First-principles data

According to PBEsol, NaLiSrSiO4 (I-4) (-1% biaxial strain in the (001) plane) (remark: without LO-TO splitting) has a highest phonon wavenumber at q = 0 (without LO–TO splitting) of 859 cm-1.
According to r2SCAN+rVV10 shifted to the HSE06 gap, C28H36S2 (P-1) has a refractive index at 589 nm at 45° to the c axis of 1.62, a n(589 nm) at 44° from the b axis of 1.92 and a refractive index for 589 nm light polarised at an angle of 35° to the a-axis of 2.18.
According to HSE06, Na2Ti12O25 (P1) has a density ρ of 3.53 g cm⁻³ and a formation energy with respect to competing phases of 11 meV per atom.
According to r²SCAN, Ca2NiPd3Sb4 (P-4m2) has a resistivity–mean free path product along the worst axis of 25.5 ×10⁻¹⁶ Ω m².
According to r2SCAN+rVV10 with HSE06 band edges, the GaGeTe/WSi2N4 vdW heterojunction (remark: this method failed a lab check: barrier for holes) has a valence band offset (WSi2N4 relative to GaGeTe) of -0.407 eV.
According to HSE06, RuIr2 (P-3m1) has a computed Eg of 0.00 eV.
At the r²SCAN level, the (021) surface of Zr6GaC4 (Cmcm) (ending in Zr over C, C and ZrGa) shows an electron work function of 3.43 eV.
At the r²SCAN level, Sc6WO12 (R-3) (at 600 K) shows a frequency at which the normalised accumulated lattice thermal conductivity reaches 50% of 66 cm-1 and a frequency at which the normalised accumulated lattice thermal conductivity reaches 90% of 272 cm-1.
According to r²SCAN, the (11-20) surface of GaGeCN (R3m) has a γ_surf of 2.35 J/m^2.
At the MACE-MPA-0 (machine-learned potential) level, MgNi2Al (P4/mmm) shows a C44 of 84.50 GPa, a Poisson's ratio νH in the Hill approximation of 0.298, a longitudinal sound velocity vl (polycrystalline) of 5.811 km/s, a speed of sound (shear waves, polycrystal) of 3.116 km/s and a Debye temperature ΘD from the average sound velocity of 440.5 K.
According to r2SCAN shifted to the HSE06 gap, LiAgPuO4 (Imma) has a refractive index na at 589 nm of 2.54, an index of refraction for b-polarized light (589 nm) of 3.18 and a real part of the refractive index for E ∥ c at 589 nm of 2.62.
At the PBEsol level, IrIn2 (Fm-3m) shows a density of states N(E) averaged over approximately EF ± 0.2 eV of 0.491 states/eV per atom, an avg. Fermi velocity vF of 8.246 10⁵ m/s, a VRH shear modulus G of 34.87 GPa, a Young's modulus E in the Hill approximation of 95.45 GPa, a C11 of 165.7 GPa and a C12 of 98.93 GPa.
At the r2SCAN+rVV10 with HSE06 band edges level, Pnnm NiSb2(101) on P42/mnm GeO2(100) (remark: this method failed a lab check: a barrier's change between two metals on one substrate) shows an n-type barrier height of 0.245 eV and a p-type barrier height of 3.50 eV.
According to r2SCAN+rVV10, C4H14CuK2N6O8 (P21/c) has a ΔEf of -0.85 eV per atom.
At the r²SCAN level, CuAu4Sn (Pmmm) (remark: elastically unstable) shows an elastic constant C11 of 123 GPa, an elastic constant C12 of 116 GPa, an elastic constant C13 of 114 GPa, an elastic constant C22 of 111 GPa, an elastic constant C23 of 112 GPa and an elastic constant C33 of 127 GPa.
According to r2SCAN+U, MnCr2TaO8 (Cmmm) has a B/G ratio of 2.00, a longitudinal acoustic velocity of 7.72 km/s, a vt of 4.23 km/s, an average sound speed v_avg of 4.71 km/s, a Debye characteristic temperature of 648 K and a κ_min of 1.9 W/m-K.